We ran DFT (PBE) on chalcopyrite ZnGeP2 (space group I-42d) and found that its enthalpy of formation is -0.2 eV per atom. As measured, ZnGeP2 (I-42d) has a formation enthalpy of -96.7 kJ/mol, or -0.251 eV/atom.
We ran DFT (r2SCAN) on Mg2InSbN4 (space group Pmn21) (at 600 K) and found that its wavenumber below which modes carry 50% of the heat in a polycrystal with 100 nm grains is 94 cm^-1 and its wavenumber below which modes carry 90% of the heat in a polycrystal with 100 nm grains is 255 cm^-1.
We ran AMSET, without screening, in r2SCAN with spin-orbit coupling on ZnBeTe2 (space group P-4m2) (temperature: 900, carriers: electrons, doping: 19) and found that its S (AMSET, ne = 10¹⁹ cm⁻³, T = 900 K) is -350 μV K⁻¹.
We ran r2SCAN+rVV10 on NiMnSnSe3 (space group No. 11) and found that its 5p-projected electron count per Sn site in the occupied bands is 1.9, its 4p-projected electron count per Se site in the occupied bands is 4.7 and its selenium 4p band centre (filled states only, Fermi level at zero) is -3.44 eV.
We ran hybrid DFT (HSE06) on O vacancy in SnTaO3 (space group C2) (site 4c at 0.05 0.33 0.33) and found that its trap level Et − Ev (+2/+1) is 0.06 eV, its trap depth Ec − Et (+2/+1) is 0.00 eV, its trap level Et − Ev (+1/0) is 0.06 eV and its trap depth Ec − Et (+1/0) is 0.00 eV.
When TiNiGe (space group No. 129) is calculated with MACE-MPA-0 (machine-learned potential), the bulk modulus is 145 GPa.
We ran r2SCAN+U on Fe7O4(PO4)4 (space group No. 2) and found that its mean Bader basin volume V_Bader of Fe is 8.0 Å³, its mean Bader basin volume V_Bader of P is 2.7 Å³ and its mean Bader basin volume V_Bader of O is 14.3 Å³.
We ran SCAN on CuGaF4 (space group P-43m) (at 4 GPa) and found that its average DOS within approximately ±0.2 eV of the Fermi level is 1.216 states/eV per atom.
When the hafnium diboride–gallium arsenide (110) interface is calculated with r2SCAN with HSE06 band edges (remark: this method failed a lab check: a barrier's change between two contacts on one III–V crystal; this method failed a lab check: a barrier's change between two nitrides or other such compounds on Si or Ge), the electron Schottky barrier is 0.407 eV and the hole Schottky barrier is 0.819 eV.
We ran r2SCAN+rVV10 on Rb2Pu2VSe6 (space group C2/m) and found that its volume per atom is 31 A^3/atom.
We ran DFT (r2SCAN) on YSc2Ru3 (space group P4/mmm) and found that its interband imaginary permittivity ε″ at 0.5 eV is 29, its interband imaginary permittivity ε″ at 0.75 eV is 14, its interband imaginary permittivity ε″ at 1 eV is 6.6, its interband imaginary permittivity ε″ at 1.25 eV is 5.8, its interband imaginary permittivity ε″ at 1.5 eV is 7.2 and its interband imaginary permittivity ε″ at 2 eV is 10.
We ran r2SCAN + spin-orbit coupling on Rb2BaCu2H6 (space group C2/m) and found that its spin splitting of the valence band is 0.00 meV, its spin-splitting coefficient αVB is 0.00 eV Å, its spin-orbit-induced spin splitting in the conduction band is 0.00 meV and its spin-splitting parameter α of the conduction band is 0.00 eV Å.
When TiReSn2S8 (space group No. 12) is calculated with DFT (PBEsol), the Debye temperature derived from elastic moduli is 258.7 K.
We ran DFT (r2SCAN) on UFeAs2 (space group P4/nmm) and found that its EFG Vzz (Fe) is 0.13 ×10²¹ V/m² and its quadrupole asymmetry parameter for iron is 0.00.
When Na3HgF6 (space group R3) (at 4 GPa) is calculated with DFT (PBEsol), the volume per atom is 13 A^3/atom.
When dolomite-type SrSn(BO3)2 (space group R-3) is calculated with DFT (r2SCAN), the average linear thermal expansion coefficient at 300 K is 4.5 ppm/°C, the mean coefficient of linear thermal expansion from 300 to 1000 K is 5.7 ppm/°C, the fully quasi-harmonic thermal expansion coefficient at 300 K is 4.5 ppm/°C, the average Gruneisen parameter at 300 K is 0.64, the thermal pressure coefficient at 300 K is 1.4 MPa/K and the ΔVZP/V_static is 0.67 % of volume.
When Sn3C (space group No. 164) is calculated with DFT (r2SCAN) (remark: without LO-TO splitting), the highest Γ-point phonon frequency is 576 cm^-1.
We ran PBEsol+DMFT on PtCo3Al (space group No. 44) and found that its long-time d-shell moment in the paramagnet (maximum over sites) is 0.937 μB, its max. instantaneous d moment is 1.665 μB and its quasiparticle mass renormalization is 2.366.
When LaYSc2Se4 (space group No. 10) is calculated with DFT (r2SCAN), the hyperbolic window width is 0.00 eV and the ⟨ε2^inter⟩ (800–2500 nm) is 5.8.
When ScInS2 (space group No. 166) is calculated with r2SCAN+rVV10, the hole effective mass in the heaviest direction is 0.67 m0, the vertical energy spacing from the valence band edge to the next band below is 1.52 eV, the smallest separation ΔE_min to the next band for near-edge hole states is 1.42 eV and the splitting between the spin-up and spin-down valence band maxima is 0.00 eV.
We ran hybrid DFT (HSE06) on Au5Cu4Bi (space group No. 156) and found that its calculated energy gap is 0.0 eV.
We ran DFT (r2SCAN) on BiHfTaO6 (space group No. 163) and found that its elastic shear modulus is 69.7 GPa, its modulus of elasticity is 181 GPa, its Poisson ratio is 0.30, its theoretical density is 8.93 g/cm^3, its bulk modulus is 138 GPa and its elastic anisotropy (universal index) is 0.65.
When MgZn5TeSSe4 (space group No. 8) is calculated with DFT (PBEsol), the bulk modulus is 60 GPa.
We ran DFT (r2SCAN) on Sr2NiGa2 (space group C2/m) and found that its real part of the dielectric function at 633 nm is -6.1 and its ε2 at 633 nm is 14.
We ran r2SCAN+rVV10 with HSE06 band edges on antisite Pb on the Te sublattice in B1 PbTe and found that its ZPL energy for electron capture by the -1 charge state is 0.66 eV, its dFC (electron capture, initial charge state -1) is 0.12 eV, its average vibrational quantum for electron capture by a centre of charge -1 is 10 meV, its HR factor S, lower limit (e⁻ capture, charge state -1) is 11.7, its classical NMP barrier (e⁻ capture, initial charge state -1) is 0.60 eV and its luminescence band maximum for radiative capture of an electron by the defect with charge -1 is 0.54 eV.
When half-Heusler LuNiBi (space group F-43m) (temperature: 300, bands: hse06, carriers: holes, doping: 19) is calculated with AMSET without the carriers' screening of phonons (r2SCAN's bands fitted to HSE06's, with spin-orbit coupling), the AMSET-calculated hole mobility μh at 300 K is 833 cm²/Vs, the AMSET-calculated p-type mobility at 300 K along the axis with the second-highest mobility is 833 cm²/Vs, the polar optical phonon (POP) fraction of intrinsic hole scattering at 300 K is 91 %, the polar optical phonon scattering rate of holes in the pure crystal at 300 K is 6.3 per ps, the hole mobility at p = 10¹⁹ cm⁻³ and 300 K (AMSET) is 489 cm²/Vs and the σ (p = 10¹⁹ cm⁻³, 300 K, AMSET) is 942 S/cm.
When Ba2CuWO6 (space group I4/mmm) is calculated with DFT (r2SCAN), the Cu spin moment magnitude (with SOC) is 0.68 μB.
When CsUOSe2 (space group No. 11) is calculated with r2SCAN+rVV10, the conduction-band effective mass along b is 8.8 m0.
When a neutral In monovacancy in Ca2In (space group No. 62) (In-rich limit) is calculated with DFT (r2SCAN), the defect formation enthalpy ΔHf is 1.7 eV.
When the (001) surface of Ba(SCN)2 (space group C2/c) (ending in N over C, from the bulk band edges) is calculated with DFT (r2SCAN), the surface EA is 2.6 eV.
When Li2Nb2Se3O (space group No. 156) is calculated with DFT (r2SCAN), the lowest optical-branch frequency at the BZ center (negative for an imaginary mode) is -78.65 cm^-1.
We ran DFT (r2SCAN) on Nb6BiSb (space group No. 200) and found that its volume per atom is 19 A^3/atom.